{"formula": "Ba3CuAg2O6", "sg": "C2/m, monoclinic", "xc": "PBEsol+DMFT", "electronic heat capacity coefficient γ [mJ/(mol K²)]": 6.84}
{"formula": "TiAs", "sg": "P63/mmc, hexagonal", "case": "+1.5% uniaxial strain along [11-20]", "xc": "PBEsol+DMFT", "electronic heat capacity coefficient γ [mJ/(mol K²)]": 2.492}